Simulation summary

| formula | theory | remark | formation energy [eV/atom] |
|---|---|---|---|
| Y<sub>15.9</sub>Si<sub>15.2</sub>Al<sub>5.9</sub>O<sub>63</sub> glass | r2SCAN | a learned potential made the glass | -3.345 |